Q: What does HSE06 hybrid DFT give for Zn(IO3)2 (space group P21)?
A: The high-frequency dielectric constant is 3.63, the refractive index is 1.90, the optical anisotropy Δn is 0.151, the normal-incidence reflectivity from ε$_∞$ is 0.097 and the electronic polarizability volume is 14.9 Å³ per formula unit.

Q: What does HSE06 hybrid DFT give for MnPtTeO6 (space group P-31c)?
A: The high-frequency dielectric constant is 4.73, the refractive index is 2.17, the optical anisotropy Δn is 0.361, the normal-incidence reflectivity from ε$_∞$ is 0.137 and the electronic polarizability volume is 14.1 Å³ per formula unit.

Q: What does HSE06 hybrid DFT give for ZrTaVO6 (space group P42nm)?
A: The high-frequency dielectric constant is 4.77, the refractive index is 2.19, the optical anisotropy Δn is 0.093, the normal-incidence reflectivity from ε$_∞$ is 0.138 and the electronic polarizability volume is 14.0 Å³ per formula unit.

Task: estimate the HSE06 hybrid DFT result for SrAg$_2$F$_6$ (space group #11).
Answer: high-frequency dielectric constant 2.87, refractive index 1.70, optical anisotropy Δn 0.331, normal-incidence reflectivity from ε$_∞$ 0.067 and electronic polarizability volume 12.2 Å³ per formula unit

Task: estimate the r2SCAN meta-GGA result for calcium scandate (CaSc$_2$O$_4$) (space group #63).
Answer: high-frequency dielectric constant 4.21, ionic dielectric constant 16.2, refractive index 2.05, optical anisotropy Δn 0.066, normal-incidence reflectivity from ε$_∞$ 0.119 and electronic polarizability volume 10.2 Å³ per formula unit

Task: estimate the r2SCAN meta-GGA result for Ca$_2$Hf$_3$O$_8$ (space group #12).
Answer: high-frequency dielectric constant 3.60, ionic dielectric constant 11.0, refractive index 1.90, optical anisotropy Δn 0.186, normal-incidence reflectivity from ε$_∞$ 0.096 and electronic polarizability volume 20.3 Å³ per formula unit

Q: What does r2SCAN and r2SCAN+rVV10 give for rock-salt PbTe (space group Fm-3m)?
A: The high-frequency dielectric constant is 23.4, the ionic dielectric constant is 254, the refractive index is 4.84, the optical anisotropy Δn is 0.000, the normal-incidence reflectivity from ε$_∞$ is 0.432 and the electronic polarizability volume is 14.4 Å³ per formula unit.
When it is measured, the electronic permittivity is 33 (cubic) and the refractive index is 5.7 (rock salt, 300 K).

Task: estimate the r2SCAN and r2SCAN+rVV10 result for Ba$_2$GeSb$_4$S$_{10}$ (space group #135).
Answer: high-frequency dielectric constant 6.95, ionic dielectric constant 13.3, refractive index 2.64, optical anisotropy Δn 0.073, normal-incidence reflectivity from ε$_∞$ 0.202 and electronic polarizability volume 69.9 Å³ per formula unit

Q: What does r2SCAN and r2SCAN+rVV10 give for Bi$_2$O$_2$(C$_4$O$_4$) (space group #12)?
A: The high-frequency dielectric constant is 4.35, the ionic dielectric constant is 10.5, the refractive index is 2.09, the optical anisotropy Δn is 0.333, the normal-incidence reflectivity from ε$_∞$ is 0.124 and the electronic polarizability volume is 20.5 Å³ per formula unit.

Task: estimate the r2SCAN+U and HSE06 result for CrNb$_3$(PO$_4$)$_6$ (space group #146).
Answer: high-frequency dielectric constant 3.16, ionic dielectric constant 7.28, refractive index 1.78, optical anisotropy Δn 0.032, normal-incidence reflectivity from ε$_∞$ 0.078 and electronic polarizability volume 47.5 Å³ per formula unit

Task: estimate the HSE06 hybrid DFT result for GaSiSe (space group #166).
Answer: high-frequency dielectric constant 7.70, refractive index 2.77, optical anisotropy Δn 0.325, normal-incidence reflectivity from ε$_∞$ 0.221 and electronic polarizability volume 11.5 Å³ per formula unit

Task: estimate the r2SCAN and r2SCAN+rVV10 result for CaBi$_2$O$_4$ (space group #12).
Answer: high-frequency dielectric constant 4.68, ionic dielectric constant 21.5, refractive index 2.16, optical anisotropy Δn 0.337, normal-incidence reflectivity from ε$_∞$ 0.135 and electronic polarizability volume 15.6 Å³ per formula unit

Q: What does r2SCAN meta-GGA give for Ba$_3$Nb$_2$O$_2$(PO$_4$)$_4$ (space group #2)?
A: The high-frequency dielectric constant is 3.01, the ionic dielectric constant is 7.51, the refractive index is 1.73, the optical anisotropy Δn is 0.047, the normal-incidence reflectivity from ε$_∞$ is 0.072 and the electronic polarizability volume is 39.3 Å³ per formula unit.

Q: What does HSE06 hybrid DFT give for Cu3CdTi4O12 (space group Im-3)?
A: The high-frequency dielectric constant is 6.01, the refractive index is 2.45, the optical anisotropy Δn is 0.000, the normal-incidence reflectivity from ε$_∞$ is 0.177 and the electronic polarizability volume is 30.1 Å³ per formula unit.

Q: What does HSE06 hybrid DFT give for LaPdIrO6 (space group P-31c)?
A: The high-frequency dielectric constant is 6.45, the refractive index is 2.54, the optical anisotropy Δn is 0.573, the normal-incidence reflectivity from ε$_∞$ is 0.189 and the electronic polarizability volume is 18.8 Å³ per formula unit.

Q: What does HSE06 hybrid DFT give for Ba$_2$LaGaSe$_5$ (space group #2)?
A: The high-frequency dielectric constant is 5.50, the refractive index is 2.34, the optical anisotropy Δn is 0.067, the normal-incidence reflectivity from ε$_∞$ is 0.162 and the electronic polarizability volume is 39.2 Å³ per formula unit.

Task: estimate the HSE06 hybrid DFT result for MgZnRhO4 (space group Imma).
Answer: high-frequency dielectric constant 5.22, refractive index 2.28, optical anisotropy Δn 0.359, normal-incidence reflectivity from ε$_∞$ 0.153 and electronic polarizability volume 10.5 Å³ per formula unit

Q: What does r2SCAN and r2SCAN+rVV10 give for WMoSeS$_3$ (space group #187)?
A: The high-frequency dielectric constant is 11.5, the ionic dielectric constant is 0.12, the refractive index is 3.40, the optical anisotropy Δn is 1.381, the normal-incidence reflectivity from ε$_∞$ is 0.297 and the electronic polarizability volume is 20.8 Å³ per formula unit.

Task: estimate the HSE06 hybrid DFT result for SrMgSi2P4 (space group I-4).
Answer: high-frequency dielectric constant 8.59, refractive index 2.93, optical anisotropy Δn 0.167, normal-incidence reflectivity from ε$_∞$ 0.241 and electronic polarizability volume 29.7 Å³ per formula unit

Task: estimate the HSE06 hybrid DFT result for GeVF$_5$ (space group #15).
Answer: high-frequency dielectric constant 2.67, refractive index 1.63, optical anisotropy Δn 0.114, normal-incidence reflectivity from ε$_∞$ 0.058 and electronic polarizability volume 8.42 Å³ per formula unit

Task: estimate the r2SCAN meta-GGA result for Pr$_3$SbO$_7$ (space group #63) (remark: has imaginary modes).
Answer: high-frequency dielectric constant 4.17, refractive index 2.04, optical anisotropy Δn 0.031, normal-incidence reflectivity from ε$_∞$ 0.117, electronic polarizability volume 19.8 Å³ per formula unit and maximum polar-mode LO frequency ω$_{LO}$ 711 cm^-1

Task: estimate the r2SCAN+U and HSE06 result for MnHf(AsO$_4$)$_2$ (space group #119).
Answer: high-frequency dielectric constant 3.59, ionic dielectric constant 8.03, refractive index 1.89, optical anisotropy Δn 0.133, normal-incidence reflectivity from ε$_∞$ 0.095 and electronic polarizability volume 15.5 Å³ per formula unit

Q: What does r2SCAN meta-GGA give for aluminum orthoborate (AlBO$_3$) (space group #15)?
A: The high-frequency dielectric constant is 2.55, the frequency of the softest optical mode at the Brillouin-zone center is 98 cm^-1 and the frequency of the highest optical mode at the Γ point (LO–TO splitting included) is 1601 cm^-1.

Q: What does HSE06 hybrid DFT give for anti-CdCl2-type cesium oxide?
A: The high-frequency dielectric constant is 3.63, the refractive index is 1.90, the optical anisotropy Δn is 0.070, the normal-incidence reflectivity from ε$_∞$ is 0.097 and the electronic polarizability volume is 10.7 Å³ per formula unit.